crystal	space group	theory	result
Ba2 Pd3	Cmce	DFT (r2SCAN)	elastic tensor component C44 17.8 GPa; elastic tensor component C55 32.7 GPa; elastic tensor component C66 11.7 GPa
Cu1 F4 Na2	P21/c	DFT (r2SCAN)	elastic tensor component C11 84.8 GPa; elastic tensor component C12 41.4 GPa; elastic tensor component C13 35.0 GPa; elastic tensor component C22 79.4 GPa; elastic tensor component C23 36.6 GPa; elastic tensor component C33 106 GPa